First-principles data

CsNaSnSeS in Pnma; r2SCAN+rVV10; unit cell volume (Z = 4) 649.2 Å³
ScZr3Cu4 in P4/mmm; SevenNet-0 (machine-learned potential); unit cell volume 139.8 Å³; number of atoms in the cell 8
ψ-Au3In2; DFT (PBEsol); unit cell volume (5 atoms) 103.4 Å³; volume per atom 20.68 Å³
BaCu3 in P6_3/mmc; r2SCAN meta-GGA; unit cell volume 170.5 Å³; number of formula units Z 2; volume per atom 21.31 Å³
NbMoBr6 in P-31m; r2SCAN+U+rVV10; unit cell volume (Z = 1) 233.2 Å³
Yb3Ni13B2 in P6/mmm; r2SCAN meta-GGA; unit cell volume 223.4 Å³; number of formula units Z 1
PdCu4Zn5 in P4/mmm; r2SCAN meta-GGA; unit cell volume (10 atoms) 127.5 Å³; volume per atom 12.75 Å³
LiBSe2 in I-42d; DFT (PBEsol); unit cell volume 279.1 Å³; number of atoms in the cell 16
TaMoO4 in Cmmm; r2SCAN meta-GGA; unit cell volume 142.1 Å³; number of formula units Z 2
Bi2SnS5 in P21/m; r2SCAN+rVV10; unit cell volume (64 atoms) 1586 Å³
LiAgPbMnCl6 in R3; PET-OMat-S (machine-learned potential); unit cell volume (hexagonal axes, Z = 3) 770.6 Å³
CoFeF6 in P2_1/c; PBE+U; unit cell volume (16 atoms) 220.3 Å³
CuPN2 in R-3m; r2SCAN meta-GGA; unit cell volume (hexagonal axes) 107.4 Å³; number of formula units Z 3; volume per atom 8.950 Å³
ZrTiInN in P-3m1; HSE06 hybrid DFT; unit cell volume (8 atoms) 126.2 Å³
β-mercuric sulfide; r2SCAN meta-GGA; unit cell volume (Z = 4) 209.4 Å³
CaZrF6 in R-3; r2SCAN+rVV10; unit cell volume (hexagonal axes) 381.1 Å³; number of formula units Z 3